First-principles data

RbAgScBr5 (C2/c) by r²SCAN+rVV10 => calculated direct band gap 2.51 eV
La2FeRuSi4 (Amm2, #38) by DFT-r2SCAN => elastic stiffness C11 201 GPa, elastic stiffness C12 82.4 GPa, elastic stiffness C13 70.1 GPa, elastic stiffness C22 199 GPa, elastic stiffness C23 65.4 GPa, elastic stiffness C33 161 GPa
CeOS (P4/nmm, #129) by DFT-r2SCAN => formation energy -2.94 eV atom⁻¹
SrMgNiF6 (P-31c), at 300 K by r²SCAN+U => frequency ω at which the normalized cumulative κ_L of 100 nm grains reaches 50% 66 cm⁻¹, frequency ω at which the normalized cumulative κ_L of 100 nm grains reaches 90% 170 cm⁻¹
MgSeO4 (Cmcm, #63), F at the O position, crystallographic site 8f, atomic coordinates (0, 0.24, 0.04) by r²SCAN with HSE06 band edges => E_ZPL (hole capture, initial charge -1) 2.82 eV, relaxation energy for hole capture in charge state -1 1.33 eV, avg. phonon energy (h⁺ capture at q = -1) 48 meV, lower-bound estimate of the Huang–Rhys parameter S for hole trapping in charge state -1 27.7, classical barrier ΔE_b for non-radiative hole capture in the -1 charge state 0.41 eV, luminescence band maximum for radiative capture of a hole by the defect with charge -1 1.48 eV
Na3GaF6 (R-3, #148) by DFT-r2SCAN => hull distance 13 meV/atom, atomisation energy per atom 4.15 eV atom⁻¹, crystallographic density D_x 3.36 g/cm3
LaCo3O6 (C2/m, #12), temp. 300 K by r²SCAN+U => phonon frequency below which 50% of the heat is carried 187 cm⁻¹, phonon frequency below which 90% of the heat is carried 346 cm⁻¹
Pd2Sc2O7 (Fd-3m, #227) by DFT-r2SCAN => Pd RMS displacement per axis at 0 K 0.027 Å, Sc RMS displacement per axis at 0 K 0.044 Å, O RMS displacement per axis at 0 K 0.051 Å
Sc2Pd3Ag (P4mm, #99) by DFT-PBEsol (remark: without LO-TO splitting) => highest phonon wavenumber at q = 0 (without LO–TO splitting) 222 cm⁻¹
Tl3VSe4 (I-43m, #217), vacancy on the Tl sublattice, at the chemical potential limit most favorable to the defect by r²SCAN+rVV10 with HSE06 band edges (remark: further charges may be stable) => formation energy at the VBM for charge state 0 1.26 eV, formation energy at the VBM for charge state -1 1.52 eV
C10H20N6NiO8S2 (P-1, #2), pressurized to 0.5 GPa by r²SCAN+D3(BJ) => lowest Γ-point phonon frequency excluding acoustic modes (imaginary reported as negative) 70.78 cm⁻¹
Au2Se3 (C2/c) by r²SCAN+rVV10 => m_e* 0.64 m₀
Ba7Y3S2 (Cmmm) by DFT-PBEsol (remark: without LO-TO splitting) => highest phonon wavenumber at q = 0 (without LO–TO splitting) 207 cm⁻¹
SrMg4Sc (F-43m), +2.4% uniaxial strain along [110] by PET-OMat-S (machine-learned potential) => strain energy per atom 1.863 meV/atom, longitudinal stress in uniaxial tension (+) or compression (−) 0.951 GPa
VFeCo6 (P-6m2) by DFT-PBEsol (remark: doubtful) => magnetic moment 1.02 Bohr magnetons per atom
baddeleyite (ZrO2), Ta–Mg defect pair (Ta_Zr–Mg_Zr) by DFT-HSE06 (remark: the host may rearrange around Mg_Zr–Ta_Zr(+1)) => binding energy (positive = bound) for Mg_Zr^{0} + Ta_Zr^{+1} → (Mg_Zr–Ta_Zr)^{+1} 0.13 eV
GeBr2F10 (P21/c, #14), holes in the valence band by HSE06 with spin–orbit coupling (remark: The holes are so heavy that they may hop rather than move in bands, which the calculation assumes) => Seebeck coefficient at 600 K and a carrier concentration of 1e+18 cm⁻³ 832 μV/K, Seebeck coefficient at 600 K and a carrier concentration of 1e+19 cm⁻³ 634 μV/K, Seebeck coefficient at 600 K and a carrier concentration of 1e+20 cm⁻³ 435 μV/K, Seebeck coefficient at 600 K and a carrier concentration of 1e+21 cm⁻³ 236 μV/K
Li2NbF6 (P-31m, #162) by r²SCAN and HSE06 => wavenumber of the highest-lying longitudinal polar phonon 661 cm⁻¹
K2P3 (Fddd, #70) by r²SCAN+rVV10 and r²SCAN => mean energy of the longitudinal polar phonons 21 meV
Cr4AgHgSe8 (F-43m, #216) by TPSS => magnetic moment 0.80 Bohr magnetons per atom
La8CoAg2 (C2/m, #12) by DFT-r2SCAN (remark: metallic, and in good metals electrons carry most of the heat) => ratio of bulk modulus to shear modulus 2.75, longitudinal sound velocity 2.62 km s⁻¹, transverse elastic wave velocity v_t 1.30 km s⁻¹, average acoustic velocity 1.45 km s⁻¹, T_Debye 135 K, minimum lattice thermal conductivity κ_min 0.28 W/m-K
La3Pd2Sn4 (C2/m) by DFT-r2SCAN => bare plasma frequency ω_pl 2.45 eV, v_F,rms 3.46 ×10⁵ m/s, ρλ 30.3 ×10⁻¹⁶ Ω m², smallest intraband plasma frequency 2.12 eV, largest intraband plasma frequency 2.94 eV, figure of merit ρλ along the optimal transport axis 21.7 ×10⁻¹⁶ Ω m²
Au7In2Ge2 (C2/m, #12) by DFT-r2SCAN => Fermi-level DOS projected onto Au 5d orbitals (per eV per Au atom) 0.080, Fermi-level DOS projected onto In 5s orbitals (per eV per In atom) 0.14, Fermi-level DOS projected onto In 5p orbitals (per eV per In atom) 0.33, Fermi-level DOS projected onto Ge 4s orbitals (per eV per Ge atom) 0.078, Fermi-level DOS projected onto Ge 4p orbitals (per eV per Ge atom) 0.38
WSCl4 (P-1, #2) by HSE12s => photon energy at which the absorption coefficient reaches 10 μm⁻¹ 2.999 eV, R(589 nm) 17.55 %, refractive index at a wavelength of 589 nm 2.442, 589 nm extinction coefficient 0.000, refractive index at a wavelength of 193 nm 1.923, 193 nm extinction coefficient 0.714
K3Cu3As2 (R-3m, #166) by r²SCAN with spin–orbit coupling => spin-orbit-induced spin splitting in the valence band 0.00 meV, valence-band spin-splitting coefficient α 0.00 eV Å, spin-splitting energy ΔE (CB) 0.00 meV, coefficient α of the linear-in-k spin splitting in the conduction band 0.00 eV Å
RbAgOsBr6 (C2, #5) by DFT-HSE06 => calculated direct band gap 1.38 eV
LaAlO3 (Cmcm, #63) by r²SCAN with HSE06 band edges (remark: only lower bounds) => p-type pinning level above the valence band edge 1.24 eV, n-type doping limit (E_CBM − E_F) 0.15 eV
In7Te10 (R32, #155), Fe at the Te position (site 5 of 5), sublattice concentration 1/20 by DFT-HSE06 => calculated largest E_g near the Fermi energy 0.650 eV, calculated HOMO-LUMO energy gap ΔE_HL 0.650 eV, net spin magnetisation per cell 2 μB, highest spin magnetic moment among all atomic sites 3.185 μB
TiRh2Cd (P4/mmm, #123) by DFT-r2SCAN => bare plasma frequency ω_pl 2.29 eV, v_F,rms 4.35 ×10⁵ m/s, ρλ 46.3 ×10⁻¹⁶ Ω m², smallest intraband plasma frequency 1.41 eV, largest intraband plasma frequency 2.62 eV, figure of merit ρλ along the optimal transport axis 35.6 ×10⁻¹⁶ Ω m²
Zr4Ta4SiGe3 (Pm, #6) by PET-OMAD-S (machine-learned potential) => V/N 17.9 Å^3/atom
Sr5(BO3)3Br (C2221, #20) by DFT-r2SCAN => Frohlich constant for electrons 3.16, polaron binding energy for electrons 145 meV, conduction-band polaron mass 1.0 m₀, Fröhlich polaron coupling constant for holes 8.59, mean energy of the longitudinal polar phonons 44 meV
Mg2C (Fm-3m, #225) by r²SCAN with HSE06 band edges => p-type pinning level above the valence band edge 0.19 eV, n-type doping limit (E_CBM − E_F) -0.13 eV